First-principles data

Within r2SCAN+U, K2Cu2(SO4)3 [P2_12_12_1] is found to have an energy above hull of 0.0 meV/atom and a density of 3.05 g/cm³.